Simulation summary

DFT-PBEsol predicts that cesium sodium yttrium chloride in Fm3̄m has a Poisson's ratio (Hill) of 0.269, a polycrystalline longitudinal elastic wave velocity vl of 3.336 km/s, a S-wave velocity of the polycrystalline material of 1.875 km/s and a θD^el of 199.3 K.
DFT-PBE predicts that cubic antiperovskite Ca₃NSb (+1.2% uniaxial strain along [001]) has an energy relative to the unstrained structure of 1.131 meV atom⁻¹ and an axial stress under uniaxial loading (tensile positive) of 1.313 GPa.
DFT-r2SCAN gives ScPt2Al in P63/mmc a flat-surface solar absorptance of 44 %, a quasi-static Q_LSPR (−ε1/ε2) at 633 nm of 0.00, a reflectivity at 633 nm of 50 %, a T_vis (daylight, 10 nm thick film) of 32 %, a polarization-dependent reflectance difference (633 nm) of 1 points and a principal plasma energy ratio ħω_p,mid/ħω_p,max of 1.
PBE0 predicts that TlNaRb₂F₆ in Fm3̄m has a calculated bandgap of 6.48 eV.